Simulation summary

Task: estimate the r2SCAN+rVV10 with HSE06 band edges result for the point defect V_Ag in K2AgAs3Se6 (space group P21/c, monoclinic) (remark: further charges may be stable).
Answer: zero-phonon energy for electron capture at a centre of charge 0 1.62 eV, relaxation energy for electron capture in charge state 0 0.54 eV, mean phonon energy E_ph for capture of an electron by the 0 charge state 15 meV, lower bound to the Huang-Rhys S factor for electron capture at a centre in charge state 0 35.3, classical energy barrier to non-radiative electron capture by the defect in charge state 0 0.54 eV and peak emission energy E_em for electron capture at charge 0 (if radiative) 1.08 eV

Q: What does r2SCAN+rVV10 with HSE06 band edges give for the point defect H_i in RhGeTe3 (space group R-3, rhombohedral)?
A: The zero-phonon line for hole capture in charge state 0 is 0.34 eV and the d_FC (hole capture, initial charge state 0) is 0.24 eV.

Q: What does r2SCAN with HSE06 band edges give for the point defect V_O in HfO2 (hafnium dioxide) (space group Pca21, orthorhombic) (Wyckoff position 4a (0.13, 0.43, 0.36)) (remark: further charges may be stable)?
A: The zero-phonon line for hole capture in charge state +1 is 3.59 eV, the d_FC (hole capture, initial charge state +1) is 1.07 eV, the average vibrational quantum for hole capture by a center of charge +1 is 49 meV, the Huang–Rhys factor (lower bound) for hole capture in the +1 charge state is 21.8 and the emission peak energy for radiative hole capture in charge state +1 is 2.52 eV.

Task: estimate the r2SCAN with HSE06 band edges result for F vacancy in Na5Nd4Si4O16F (space group I-4) (remark: further charges may be stable).
Answer: zero-phonon line for hole capture in charge state 0 4.94 eV, average vibrational quantum for hole capture by a center of charge 0 50 meV and emission peak energy for radiative hole capture in charge state 0 3.54 eV

Task: estimate the r2SCAN+rVV10 with HSE06 band edges result for the point defect O_P in AgP15 (space group P-1, triclinic) (2i site at (0.37, 0.55, 0.63)).
Answer: zero-phonon line for hole capture in charge state -1 0.97 eV, d_FC (hole capture, initial charge state -1) 0.21 eV, average vibrational quantum for hole capture by a center of charge -1 26 meV, Huang–Rhys factor (lower bound) for hole capture in the -1 charge state 8.0, classical nonradiative hole-trapping barrier (defect charge -1 before capture) 0.70 eV and emission peak energy for radiative hole capture in charge state -1 0.76 eV

Task: estimate the r2SCAN with HSE06 band edges result for the point defect S_F in SrMgF4 (strontium magnesium fluoride) (space group Cmc21, orthorhombic) (Wyckoff position 4a (0, 0.08, 0.57)) (remark: further charges may be stable).
Answer: zero-phonon energy for electron capture at a centre of charge 0 4.63 eV, relaxation energy for electron capture in charge state 0 1.72 eV, mean phonon energy E_ph for capture of an electron by the 0 charge state 41 meV, lower bound to the Huang-Rhys S factor for electron capture at a centre in charge state 0 41.8, classical energy barrier to non-radiative electron capture by the defect in charge state 0 1.23 eV and peak emission energy E_em for electron capture at charge 0 (if radiative) 2.91 eV

Task: estimate the DD-RSH-CAM result for the point defect Se_Cd in hexagonal cadmium selenide (remark: further charges may be stable).
Answer: zero-phonon energy for electron capture at a centre of charge +1 1.38 eV, relaxation energy for electron capture in charge state +1 0.61 eV, mean phonon energy E_ph for capture of an electron by the +1 charge state 20 meV, lower bound to the Huang-Rhys S factor for electron capture at a centre in charge state +1 29.8, classical energy barrier to non-radiative electron capture by the defect in charge state +1 0.25 eV and peak emission energy E_em for electron capture at charge +1 (if radiative) 0.78 eV

Q: What does r2SCAN with HSE06 band edges give for the point defect N_O in ZnSn2O5 (space group Cmcm, orthorhombic) (Wyckoff site 4c, atomic coordinates 0, 0.78, 0.25)?
A: The zero-phonon energy for electron capture at a centre of charge 0 is 1.53 eV, the relaxation energy for electron capture in charge state 0 is 0.96 eV, the mean phonon energy E_ph for capture of an electron by the 0 charge state is 51 meV, the lower bound to the Huang-Rhys S factor for electron capture at a centre in charge state 0 is 18.9 and the classical energy barrier to non-radiative electron capture by the defect in charge state 0 is 0.09 eV.

Task: estimate the r2SCAN with HSE06 band edges result for the point defect Nd_i in NdCuS2 (space group P21/c, monoclinic) (remark: further charges may be stable).
Answer: zero-phonon line for hole capture in charge state +2 1.47 eV, d_FC (hole capture, initial charge state +2) 0.18 eV, average vibrational quantum for hole capture by a center of charge +2 24 meV, Huang–Rhys factor (lower bound) for hole capture in the +2 charge state 7.6, classical nonradiative hole-trapping barrier (defect charge +2 before capture) 2.25 eV and emission peak energy for radiative hole capture in charge state +2 1.29 eV

Q: What does r2SCAN with HSE06 band edges give for the point defect Li_Sr in Sr4Hf3SnO12 (space group P-1, triclinic) (2i site at (0.01, 0.52, 0.25))?
A: The zero-phonon energy for electron capture at a centre of charge 0 is 4.98 eV, the relaxation energy for electron capture in charge state 0 is 1.12 eV, the mean phonon energy E_ph for capture of an electron by the 0 charge state is 50 meV, the lower bound to the Huang-Rhys S factor for electron capture at a centre in charge state 0 is 22.3, the classical energy barrier to non-radiative electron capture by the defect in charge state 0 is 3.30 eV and the peak emission energy E_em for electron capture at charge 0 (if radiative) is 3.85 eV.

Q: What does r2SCAN with HSE06 band edges give for the point defect V_P in MgSiP2 (magnesium silicon phosphide) (space group Pna21, orthorhombic) (Wyckoff position 4a (0.1, 0.15, 0.4)) (remark: further charges may be stable)?
A: The zero-phonon energy for electron capture at a centre of charge +1 is 1.37 eV, the relaxation energy for electron capture in charge state +1 is 0.28 eV, the mean phonon energy E_ph for capture of an electron by the +1 charge state is 34 meV, the lower bound to the Huang-Rhys S factor for electron capture at a centre in charge state +1 is 8.1, the classical energy barrier to non-radiative electron capture by the defect in charge state +1 is 1.05 eV and the peak emission energy E_em for electron capture at charge +1 (if radiative) is 1.09 eV.

Q: What does r2SCAN with HSE06 band edges give for the point defect Li_Sr in LiSr2(CN2)Br3 (space group Fd-3m, cubic) (remark: further charges may be stable)?
A: The zero-phonon energy for electron capture at a centre of charge 0 is 4.11 eV, the relaxation energy for electron capture in charge state 0 is 0.88 eV, the mean phonon energy E_ph for capture of an electron by the 0 charge state is 49 meV, the lower bound to the Huang-Rhys S factor for electron capture at a centre in charge state 0 is 18.1, the classical energy barrier to non-radiative electron capture by the defect in charge state 0 is 2.96 eV and the peak emission energy E_em for electron capture at charge 0 (if radiative) is 3.23 eV.

Q: What does HSE06 hybrid DFT give for the point defect C_O in theta-aluminium oxide (space group C2/m, monoclinic) (4i site at (0.5, 0, 0.76)) (remark: further charges may be stable)?
A: The zero-phonon line for hole capture in charge state -1 is 3.97 eV, the d_FC (hole capture, initial charge state -1) is 1.45 eV, the average vibrational quantum for hole capture by a center of charge -1 is 69 meV, the Huang–Rhys factor (lower bound) for hole capture in the -1 charge state is 20.9, the classical nonradiative hole-trapping barrier (defect charge -1 before capture) is 1.09 eV and the emission peak energy for radiative hole capture in charge state -1 is 2.51 eV.

Q: What does r2SCAN with HSE06 band edges give for the point defect N_O in M-yttrium niobate (8f (0.25, 0.47, 0.2))?
A: The zero-phonon energy for electron capture at a centre of charge 0 is 3.39 eV, the relaxation energy for electron capture in charge state 0 is 1.18 eV, the mean phonon energy E_ph for capture of an electron by the 0 charge state is 57 meV, the lower bound to the Huang-Rhys S factor for electron capture at a centre in charge state 0 is 20.6 and the peak emission energy E_em for electron capture at charge 0 (if radiative) is 2.21 eV.

Task: estimate the HSE06 hybrid DFT result for Cr on Al's site in Al8SbAs7 (space group F-43m) (site 16e at 0.13 0.13 0.13).
Answer: zero-phonon line for hole capture in charge state -1 1.02 eV, d_FC (hole capture, initial charge state -1) 0.14 eV, average vibrational quantum for hole capture by a center of charge -1 34 meV, Huang–Rhys factor (lower bound) for hole capture in the -1 charge state 4.2, classical nonradiative hole-trapping barrier (defect charge -1 before capture) 1.33 eV and emission peak energy for radiative hole capture in charge state -1 0.88 eV

Q: What does r2SCAN with HSE06 band edges give for F on S's site in YPS4 (space group I41/acd) (site 32g at 0.09 0.11 0.0)?
A: The zero-phonon energy for electron capture at a centre of charge 0 is 1.69 eV, the relaxation energy for electron capture in charge state 0 is 0.88 eV, the mean phonon energy E_ph for capture of an electron by the 0 charge state is 39 meV, the lower bound to the Huang-Rhys S factor for electron capture at a centre in charge state 0 is 22.8, the classical energy barrier to non-radiative electron capture by the defect in charge state 0 is 0.18 eV and the peak emission energy E_em for electron capture at charge 0 (if radiative) is 0.81 eV.

Task: estimate the r2SCAN+rVV10 with HSE06 band edges result for C on O's site in PtO2 (space group P63mc) (site 2b at 1/3 2/3 0.39) (remark: further charges may be stable).
Answer: zero-phonon line for hole capture in charge state -1 2.21 eV, d_FC (hole capture, initial charge state -1) 0.32 eV, average vibrational quantum for hole capture by a center of charge -1 69 meV, Huang–Rhys factor (lower bound) for hole capture in the -1 charge state 4.7, classical nonradiative hole-trapping barrier (defect charge -1 before capture) 2.74 eV and emission peak energy for radiative hole capture in charge state -1 1.89 eV

Task: estimate the r2SCAN with HSE06 band edges result for the point defect V_O in Sr6CaZr(BO3)6 (space group R-3, rhombohedral) (18f (0.01, 0.26, 0.19)).
Answer: zero-phonon line for hole capture in charge state 0 3.58 eV, d_FC (hole capture, initial charge state 0) 1.45 eV, average vibrational quantum for hole capture by a center of charge 0 88 meV, Huang–Rhys factor (lower bound) for hole capture in the 0 charge state 16.5, classical nonradiative hole-trapping barrier (defect charge 0 before capture) 0.79 eV and emission peak energy for radiative hole capture in charge state 0 2.14 eV

Q: What does r2SCAN with HSE06 band edges give for Nb on Si's site in pseudocubic Si3P4 (space group P-43m)?
A: The zero-phonon energy for electron capture at a centre of charge +1 is 0.83 eV, the relaxation energy for electron capture in charge state +1 is 0.43 eV, the mean phonon energy E_ph for capture of an electron by the +1 charge state is 20 meV, the lower bound to the Huang-Rhys S factor for electron capture at a centre in charge state +1 is 21.8, the classical energy barrier to non-radiative electron capture by the defect in charge state +1 is 0.09 eV and the peak emission energy E_em for electron capture at charge +1 (if radiative) is 0.40 eV.

Q: What does r2SCAN+rVV10 with HSE06 band edges give for Ag on Au's site in AgAuCl4 (space group C2/c) (remark: further charges may be stable)?
A: The zero-phonon line for hole capture in charge state -1 is 1.27 eV, the d_FC (hole capture, initial charge state -1) is 0.37 eV, the average vibrational quantum for hole capture by a center of charge -1 is 20 meV, the Huang–Rhys factor (lower bound) for hole capture in the -1 charge state is 18.2, the classical nonradiative hole-trapping barrier (defect charge -1 before capture) is 0.55 eV and the emission peak energy for radiative hole capture in charge state -1 is 0.90 eV.

Q: What does r2SCAN with HSE06 band edges give for Zn on Sc's site in ScRhF6 (space group R-3) (remark: further charges may be stable)?
A: The zero-phonon energy for electron capture at a centre of charge 0 is 2.58 eV, the relaxation energy for electron capture in charge state 0 is 1.01 eV, the mean phonon energy E_ph for capture of an electron by the 0 charge state is 72 meV, the lower bound to the Huang-Rhys S factor for electron capture at a centre in charge state 0 is 14.0, the classical energy barrier to non-radiative electron capture by the defect in charge state 0 is 0.61 eV and the peak emission energy E_em for electron capture at charge 0 (if radiative) is 1.57 eV.

Q: What does r2SCAN with HSE06 band edges give for the point defect V_Sc in calcite-type scandium borate?
A: The zero-phonon energy for electron capture at a centre of charge -2 is 4.03 eV, the relaxation energy for electron capture in charge state -2 is 1.40 eV, the mean phonon energy E_ph for capture of an electron by the -2 charge state is 89 meV, the lower bound to the Huang-Rhys S factor for electron capture at a centre in charge state -2 is 15.6, the classical energy barrier to non-radiative electron capture by the defect in charge state -2 is 1.24 eV and the peak emission energy E_em for electron capture at charge -2 (if radiative) is 2.63 eV.

Q: What does r2SCAN+rVV10 with HSE06 band edges give for the point defect O_F in SnF4 (tin tetrafluoride) (space group I4/mmm, tetragonal) (Wyckoff site 4c, atomic coordinates 0, 0.5, 0) (remark: further charges may be stable)?
A: The zero-phonon line for hole capture in charge state -1 is 3.41 eV, the d_FC (hole capture, initial charge state -1) is 1.64 eV, the average vibrational quantum for hole capture by a center of charge -1 is 39 meV, the Huang–Rhys factor (lower bound) for hole capture in the -1 charge state is 41.5, the classical nonradiative hole-trapping barrier (defect charge -1 before capture) is 0.48 eV and the emission peak energy for radiative hole capture in charge state -1 is 1.77 eV.

Q: What does r2SCAN with HSE06 band edges give for the point defect V_Si in Ca4MgSi2N6 (space group Fddd, orthorhombic)?
A: The zero-phonon line for hole capture in charge state -1 is 1.94 eV, the d_FC (hole capture, initial charge state -1) is 1.26 eV, the average vibrational quantum for hole capture by a center of charge -1 is 43 meV, the Huang–Rhys factor (lower bound) for hole capture in the -1 charge state is 29.3, the classical nonradiative hole-trapping barrier (defect charge -1 before capture) is 0.09 eV and the emission peak energy for radiative hole capture in charge state -1 is 0.68 eV.